Simulation summary

Formula & Space group & Method & Result \\
\hline
Bi2EuIO4 & P4/mmm & r²SCAN & valence-band separation Ev1 − Ev2 within the VBM spin channel 0.04 eV \\
As2DyGdO2Zn2 & P4mm & r²SCAN & valence-band separation Ev1 − Ev2 within the VBM spin channel 0.00 eV \\
Br6SrTlU & P-31c & r2SCAN+U & valence-band separation Ev1 − Ev2 within the VBM spin channel 0.00 eV; energy distance to the opposite-spin VBM 1.85 eV \\
AsCNa3NiO7 & P21/m & r2SCAN+U & valence-band separation Ev1 − Ev2 within the VBM spin channel 0.02 eV \\
Rb2BaIrO5 & Immm & r²SCAN & valence-band separation Ev1 − Ev2 within the VBM spin channel 0.15 eV \\
CaCeCl6Li & P-31c & r2SCAN+U & valence-band separation Ev1 − Ev2 within the VBM spin channel 0.00 eV; energy distance to the opposite-spin VBM 1.89 eV \\
K2NpI4Cl2 & C2/m & r2SCAN+rVV10 & valence-band separation Ev1 − Ev2 within the VBM spin channel 0.00 eV \\
KAgMnBr6 & P312 & r2SCAN+U+rVV10 & valence-band separation Ev1 − Ev2 within the VBM spin channel 0.00 eV \\
Na5NpO4 & C2/m & r²SCAN & valence-band separation Ev1 − Ev2 within the VBM spin channel 0.00 eV \\
Cl6CsNp & R-3m & r2SCAN+rVV10 & valence-band separation Ev1 − Ev2 within the VBM spin channel 0.22 eV \\
KNiNpS3 & Cmcm & r²SCAN & valence-band separation Ev1 − Ev2 within the VBM spin channel 0.05 eV \\
Mo2O4Zn & P1 & r2SCAN+U & valence-band separation Ev1 − Ev2 within the VBM spin channel 0.02 eV \\
BaCoO6Ru & P312 & r2SCAN+U & valence-band separation Ev1 − Ev2 within the VBM spin channel 0.17 eV \\
AgCoF3 & P-1 & r2SCAN+U & valence-band separation Ev1 − Ev2 within the VBM spin channel 0.06 eV; energy distance to the opposite-spin VBM 0.22 eV \\
NaOsF8 & P4/nmm & r²SCAN & valence-band separation Ev1 − Ev2 within the VBM spin channel 0.00 eV \\
Ac3WO7 & Cmcm & r2SCAN+U & valence-band separation Ev1 − Ev2 within the VBM spin channel 1.88 eV \\
Rb2NbI4Cl2 & C2/m & r2SCAN+rVV10 & valence-band separation Ev1 − Ev2 within the VBM spin channel 0.74 eV \\
Al4CoO8Zn & F-43m & r2SCAN+U & valence-band separation Ev1 − Ev2 within the VBM spin channel 0.02 eV \\
Nd3ReO7 & Cmcm & r²SCAN & valence-band separation Ev1 − Ev2 within the VBM spin channel 0.02 eV \\
Ba3Cr2H12 & P-3m1 & r²SCAN & valence-band separation Ev1 − Ev2 within the VBM spin channel 0.00 eV \\
Cl6LiRbSb & P312 & r2SCAN+rVV10 & valence-band separation Ev1 − Ev2 within the VBM spin channel 1.63 eV \\
LiMnO(PO4) & P-1 & r2SCAN+U & valence-band separation Ev1 − Ev2 within the VBM spin channel 0.00 eV \\
ZnMnS2 & R3m & r²SCAN & valence-band separation Ev1 − Ev2 within the VBM spin channel 0.18 eV \\
BaCuPuSe3 & Cmcm & r2SCAN+rVV10 & valence-band separation Ev1 − Ev2 within the VBM spin channel 0.25 eV \\